formula & theory & remark & Schottky barrier height for electrons [eV] & Schottky barrier height for holes [eV] \\
\hline
Si(001) contacted by ErSi, with interfacial Pd & r2SCAN with HSE06 band edges & this method failed its lab check; 4f levels left out & 0.50 & 0.62 \\
BeTe(110) contacted by NiAs & r2SCAN with HSE06 band edges & this method failed a lab check: a barrier's change between two contacts on one III–V crystal; this method failed a lab check: a barrier's change between two nitrides or other such compounds on Si or Ge & 1.58 & 0.82 \\
Sb on In2AsP(001) & r2SCAN with HSE06 band edges & this method failed a lab check: a barrier's change between two contacts on one III–V crystal; this method failed a lab check: a barrier's change between two nitrides or other such compounds on Si or Ge & 0.152 & 0.599 \\
LaBi(100) on a ZnSe(110) substrate & r2SCAN+rVV10 with HSE06 band edges & this method failed a lab check: a barrier's change between two metals on one substrate & 0.73 & 1.61 \\